Simulation summary

r²SCAN+rVV10 predicts that SnMgAsP in I2$_{1}$2$_{1}$2$_{1}$ has a constant-volume heat capacity at 50 K of 26.4 J/(mol K), a constant-volume heat capacity at 100 K of 53.6 J/(mol K), a constant-volume heat capacity at 200 K of 81.2 J/(mol K), a constant-volume heat capacity at 298 K of 90.4 J/(mol K), a constant-volume heat capacity at 600 K of 97.2 J/(mol K) and a constant-volume heat capacity at 1000 K of 98.8 J/(mol K). DFT (PBEsol) predicts that SnAg$_{2}$MgS$_{4}$ in I$\bar{4}$ has a lowest zone-center optical phonon frequency (negative if imaginary) of 31.11 1/cm, an isotropically averaged linear thermal expansion coefficient (TEC) at 300 K of 3.031 ppm/K, a Grüneisen constant γ at 300 K of 0.338, a C$_{p}$(300 K) of 182.88 J/(mol K) and a 298.15 K entropy of 282.72 J/(mol K). DFT (r2SCAN) predicts that HfMnNaS$_{3}$ in P2$_{1}$/m has an E_above_hull of 84 meV per atom, a cohesion energy of 4.69 eV/atom, a total DOS at the Fermi energy of 0.18 per eV per atom, a γ$_{bare}$ of 2.46 mJ/(mol K²), a crystallographic density D$_{x}$ of 4.70 g/cm³ and a formation enthalpy with spin-orbit coupling of -1.429 eV/atom. r²SCAN+rVV10 predicts that CdNa$_{2}$TeS in P3m1 has a phonon entropy at 50 K of 28.5 J/(mol K), a phonon entropy at 100 K of 76.5 J/(mol K), a phonon entropy at 200 K of 147.5 J/(mol K), a phonon entropy at 298 K of 194.0 J/(mol K), a phonon entropy at 600 K of 279.0 J/(mol K) and a phonon entropy at 1000 K of 342.5 J/(mol K). r²SCAN+rVV10 gives Ce4SnSe3 in I4/mmm an E_above_hull of 0.0 meV per atom, a cohesion energy of 5.43 eV/atom, a total DOS at the Fermi energy of 0.57 per eV per atom, a γ$_{bare}$ of 10.72 mJ/(mol K²) and a crystallographic density D$_{x}$ of 6.56 g/cm³. DFT (r2SCAN) predicts that rhombohedral yttrium oxyfluoride (YOF) has a phonon entropy at 50 K of 2.4 J/(mol K), a phonon entropy at 100 K of 13.2 J/(mol K), a phonon entropy at 200 K of 39.9 J/(mol K), a phonon entropy at 298 K of 62.4 J/(mol K), a phonon entropy at 600 K of 109.5 J/(mol K) and a phonon entropy at 1000 K of 146.4 J/(mol K). DFT (r2SCAN) gives SrYS2 in P4/mmm an E_above_hull of 92 meV per atom, a cohesion energy of 5.23 eV/atom, a total DOS at the Fermi energy of 0.29 per eV per atom, a γ$_{bare}$ of 2.76 mJ/(mol K²) and a crystallographic density D$_{x}$ of 4.20 g/cm³. PBEsol+DMFT predicts that InNiLa$_{2}$Mg in P4/mmm (sheared by +4.5% between the [110] and [001] axes) has a Sommerfeld coefficient γ of 10.335 mJ/(mol K²). DFT (r2SCAN) predicts that CsCl-type CoSc has a phonon entropy at 50 K of 2.8 J/(mol K), a phonon entropy at 100 K of 15.0 J/(mol K), a phonon entropy at 200 K of 39.8 J/(mol K), a phonon entropy at 298 K of 57.6 J/(mol K), a phonon entropy at 600 K of 91.0 J/(mol K) and a phonon entropy at 1000 K of 116.2 J/(mol K). PBEsol+DMFT predicts that AuAg$_{5}$Ti$_{2}$ in Cmmm has a Sommerfeld coefficient γ of 39.064 mJ/(mol K²). r²SCAN+rVV10 predicts that PtLa$_{2}$Te in P6$_{3}$/mmc has an E_above_hull of 45 meV per atom, a cohesion energy of 5.77 eV/atom, a total DOS at the Fermi energy of 0.33 per eV per atom, a γ$_{bare}$ of 3.12 mJ/(mol K²), a crystallographic density D$_{x}$ of 8.07 g/cm³ and a formation enthalpy with spin-orbit coupling of -1.479 eV/atom. DFT (r2SCAN) gives Sr2Pt4AuSb3 in P-4m2 an E_above_hull of 1 meV per atom, a cohesion energy of 4.53 eV/atom, a total DOS at the Fermi energy of 0.38 per eV per atom, a γ$_{bare}$ of 8.9 mJ/(mol K²), a crystallographic density D$_{x}$ of 11.04 g/cm³ and a formation enthalpy with spin-orbit coupling of -0.764 eV/atom. r²SCAN+rVV10 gives Nb2SeBr3 in C2/m an E_above_hull of 12 meV per atom, a cohesion energy of 4.52 eV/atom, a total DOS at the Fermi energy of 0.11 per eV per atom, a γ$_{bare}$ of 1.56 mJ/(mol K²) and a crystallographic density D$_{x}$ of 5.78 g/cm³. DFT (r2SCAN) predicts that Mg2HfPt9 in P4/mmm has an E_above_hull of 6 meV per atom, a cohesion energy of 5.89 eV/atom, a total DOS at the Fermi energy of 0.73 per eV per atom, a γ$_{bare}$ of 20.6 mJ/(mol K²), a crystallographic density D$_{x}$ of 17.76 g/cm³ and a formation enthalpy with spin-orbit coupling of -0.788 eV/atom. DFT (r2SCAN) gives SnZrMg$_{6}$ in Amm2 an E_above_hull of 115 meV per atom, a cohesion energy of 2.45 eV/atom, a total DOS at the Fermi energy of 0.42 per eV per atom, a γ$_{bare}$ of 7.92 mJ/(mol K²), a crystallographic density D$_{x}$ of 3.33 g/cm³ and a formation enthalpy with spin-orbit coupling of -0.051 eV/atom. DFT (r2SCAN) gives Ti3Al7 in C2/m an E_above_hull of 13 meV per atom, a cohesion energy of 4.37 eV/atom, a total DOS at the Fermi energy of 0.47 per eV per atom, a γ$_{bare}$ of 11.0 mJ/(mol K²) and a crystallographic density D$_{x}$ of 3.52 g/cm³. DFT (r2SCAN) gives Al$_{2}$PtRh in I4/mmm an E_above_hull of 59 meV per atom, a cohesion energy of 5.66 eV/atom, a total DOS at the Fermi energy of 0.24 per eV per atom, a γ$_{bare}$ of 2.28 mJ/(mol K²), a crystallographic density D$_{x}$ of 10.6 g/cm³ and a formation enthalpy with spin-orbit coupling of -1.065 eV/atom. DFT (r2SCAN) predicts that a-Fe–Ga–B (68 at.% Fe, 5 at.% Ga and 27 at.% B) (remark: a learned potential made the glass) has a S$_{vib}$ at T = 300 K of 2.78 k_B per atom and a zero-point energy (ZPE) of 54.1 meV per atom. PBEsol+DMFT predicts that Al$_{4}$Pt$_{2}$W$_{2}$Nb in C222 has a Sommerfeld coefficient γ of 13.851 mJ/(mol K²). DFT (r2SCAN) gives Ir$_{5}$Ru$_{2}$Fe$_{2}$ in C2/m an E_above_hull of 85 meV per atom, a cohesion energy of 6.42 eV/atom, a total DOS at the Fermi energy of 0.75 per eV per atom, a γ$_{bare}$ of 16.02 mJ/(mol K²), a crystallographic density D$_{x}$ of 17.26 g/cm³ and a formation enthalpy with spin-orbit coupling of -0.036 eV/atom. DFT (r2SCAN) gives TiAg$_{2}$SrS$_{4}$ in I222 a phonon entropy at 50 K of 56.8 J/(mol K), a phonon entropy at 100 K of 129.6 J/(mol K), a phonon entropy at 200 K of 234.4 J/(mol K), a phonon entropy at 298 K of 305.6 J/(mol K), a phonon entropy at 600 K of 439.2 J/(mol K) and a phonon entropy at 1000 K of 539.2 J/(mol K). PBEsol+DMFT gives PtCo$_{2}$W in P4/mmm a Sommerfeld coefficient γ of 4.840 mJ/(mol K²). DFT (r2SCAN) predicts that Os$_{2}$GdCP in Cmcm has a phonon entropy at 50 K of 15.5 J/(mol K), a phonon entropy at 100 K of 48.0 J/(mol K), a phonon entropy at 200 K of 102.5 J/(mol K), a phonon entropy at 298 K of 142.5 J/(mol K), a phonon entropy at 600 K of 221.5 J/(mol K) and a phonon entropy at 1000 K of 283.0 J/(mol K). DFT (r2SCAN) gives Cu$_{2}$Mg$_{2}$Y in I4/mmm an E_above_hull of 54 meV per atom, a cohesion energy of 3.20 eV/atom, a total DOS at the Fermi energy of 0.58 per eV per atom, a γ$_{bare}$ of 6.85 mJ/(mol K²) and a crystallographic density D$_{x}$ of 4.52 g/cm³.